MgNi2Sb (Fm-3m)
functional: r2SCAN
volume of the conventional unit cell: 228.2 Å³
number of formula units Z: 4

monoclinic La₂₄V₇O₄₈B (#6)
functional: HSE06
cell volume: 1274 Å³
number of formula units Z: 1

tetragonal Sn₂Ni₉Sb (#139)
functional: PBE
unit-cell volume: 312.5 Å³
number of atoms in the cell: 24

trigonal ZrTaSTe₃ (#156)
functional: rVV10
volume of the unit cell (6 atoms): 164.2 Å³

hexagonal KGeSb (#186)
functional: r2SCAN-L
volume of the conventional unit cell: 191.3 Å³
number of atoms in the cell: 6
volume per atom: 31.89 Å³

hexagonal rhodium monoboride (#194)
functional: r2SCAN
unit cell volume: 40.40 Å³
number of atoms in the cell: 4

tetragonal Ir₂GeSi₂ (#139)
functional: LDA
cell volume V: 156.9 Å³
number of atoms in the cell: 10
volume per atom: 15.69 Å³

rhombohedral Nb₂Zr₂C₃N (#166)
functional: r2SCAN
unit cell volume (hexagonal axes): 285.1 Å³
number of formula units Z: 3
volume per atom: 11.88 Å³

hexagonal CaBaAs₂ (#187)
functional: HISS
unit cell volume (4 atoms): 125.6 Å³

triclinic SbI₃Cl₈ (#2)
functional: r2SCAN+rVV10
cell volume: 372.7 Å³
number of atoms in the cell: 12

cubic PdSr₂ (#225)
functional: TM
conventional cell volume: 408.8 Å³
number of atoms in the cell: 12

CoFe (R-3m)
functional: PBEsol
conventional cell volume (hexagonal axes, Z = 3): 65.53 Å³